First-principles data

Ag2Au3Sn (Cmmm) was studied in r2SCAN, where its N(EF) equals 0.28 per eV per atom.

Zr3Al4C6 (R-3m) was studied in HSE06+SOC, where its Seebeck coefficient Sa of the undoped material at 300 K equals -1 μV K⁻¹, its Seebeck coefficient Sa of the undoped material at 600 K equals -1 μV K⁻¹, its Seebeck coefficient Sa of the undoped material at 900 K equals -1 μV K⁻¹ and its c-axis Seebeck coefficient αc (undoped, T = 600 K) equals -12 μV K⁻¹.